{"compound": "MnNiZn6", "space_group": "#123", "method": "OFR2", "remark": "other calculations of this phase find no net moment", "total magnetic moment [μB per formula unit]": 2.96}
{"compound": "Nb3V2N6", "space_group": "#193", "method": "r²SCAN", "total spin moment per formula unit [μB]": 1.12}